AgPbLaTeO6 in F-43m; MACE-MPA-0 (machine-learned potential); volume of the conventional unit cell: 585.1 Å³; number of formula units Z: 4
Li5AlO4 in Pmmn, orthorhombic; HSE06; volume of the conventional unit cell: 183.8 Å³; number of atoms in the cell: 20
Ga2AlAs3 in P3m1, trigonal; r2SCAN; volume of the conventional unit cell: 136.7 Å³; number of atoms in the cell: 6
Rb2PbSe2 in Ibam, orthorhombic; PBEsol; volume of the conventional unit cell (20 atoms): 774.8 Å³
CuAl in P3m1, trigonal; PBE; volume of the conventional unit cell: 56.25 Å³; number of atoms in the cell: 4
YMnCoSi2 in I-4m2, tetragonal; r2SCAN; volume of the conventional unit cell (Z = 2): 153.9 Å³
Ba2SnTiO6 in P4/mmm, tetragonal; PBE; volume of the conventional unit cell (10 atoms): 139.1 Å³; volume per atom: 13.91 Å³
BGa2Al3Sb6 in Cm; PET-OMAD-S (machine-learned potential); volume of the conventional unit cell: 640.6 Å³; number of atoms in the cell: 24; volume per atom: 26.69 Å³
Cd2SnSSe2 in P3m1, trigonal; PBEsol; volume of the conventional unit cell: 176.2 Å³; number of atoms in the cell: 6
Hf3Si in I4/mmm, tetragonal; PBEsol; volume of the conventional unit cell (8 atoms): 152.1 Å³
SnGe2S3Se3 in P31m, trigonal; PET-MAD-S 1.6+D3(BJ) (machine-learned potential); volume of the conventional unit cell: 200.9 Å³; number of atoms in the cell: 9
NbRuMo4 in P3m1; optB86b-vdW; volume of the conventional unit cell: 93.69 Å³; number of formula units Z: 1; volume per atom: 15.62 Å³
Ru2PtCuAl2 in C2; r2SCAN+rVV10; volume of the conventional unit cell: 162.8 Å³; number of formula units Z: 2
MgZnAl in Imma, orthorhombic; r2SCAN+SOC; volume of the conventional unit cell: 207.3 Å³; number of formula units Z: 4
TbRu2CP in Cmcm, orthorhombic; r2SCAN; volume of the conventional unit cell (Z = 4): 291.8 Å³
Sr2HgGe in Fm-3m, cubic; LDA; volume of the conventional unit cell: 441.5 Å³; number of formula units Z: 4
ZrPd4Au3 in I4/mmm, tetragonal; r2SCAN; volume of the conventional unit cell (Z = 2): 264.0 Å³; volume per atom: 16.50 Å³
GeSc2Se2Te2 in I-4m2, tetragonal; PBE; volume of the conventional unit cell: 373.7 Å³; number of formula units Z: 2
NiAl in R-3m, rhombohedral; EAM (force field); volume of the conventional unit cell (hexagonal axes): 73.42 Å³; number of atoms in the cell: 6; volume per atom: 12.24 Å³
B2 TlCl; revPBE; volume of the conventional unit cell: 64.16 Å³; number of atoms in the cell: 2
CuBe2GaTe4 in I-4; r2SCAN+rVV10; volume of the conventional unit cell (16 atoms): 392.0 Å³
CrSe in P6_3/mmc, hexagonal; OFR2 (remark: not the ground state); volume of the conventional unit cell (Z = 2): 73.74 Å³
Zr2Ni2Ge3Si in Pm, monoclinic; MACE-MPA-0 (machine-learned potential); volume of the conventional unit cell: 126.4 Å³; number of formula units Z: 1; volume per atom: 15.81 Å³
SnSiCo6Ge4 in P6/mmm, hexagonal; PET-OMat-S (machine-learned potential); volume of the conventional unit cell: 170.3 Å³; number of formula units Z: 1
Mg2SSe in Cm; PBEsol; volume of the conventional unit cell: 582.3 Å³; number of formula units Z: 6
cubic BaTiO3 in Pm-3m; PBEsol; volume of the conventional unit cell: 62.57 Å³; number of formula units Z: 1
In4GaAs5 in I-4; r2SCAN; volume of the conventional unit cell: 544.7 Å³; number of formula units Z: 2
MgRhCuGa in F-43m, cubic; HSE12s; volume of the conventional unit cell (Z = 4): 224.3 Å³
MgAuIn in R-3m, rhombohedral; r2SCAN; volume of the conventional unit cell (hexagonal axes, Z = 6): 405.0 Å³
Au3Ag in Cmmm; HISS; volume of the conventional unit cell: 140.1 Å³; number of atoms in the cell: 8
YPt2Ge2 in I4/mmm, tetragonal; vdW-DF-cx; volume of the conventional unit cell: 184.9 Å³; number of formula units Z: 2; volume per atom: 18.49 Å³
Tl2MnSiTe4 in I-42m; r2SCAN+rVV10; volume of the conventional unit cell (Z = 2): 495.7 Å³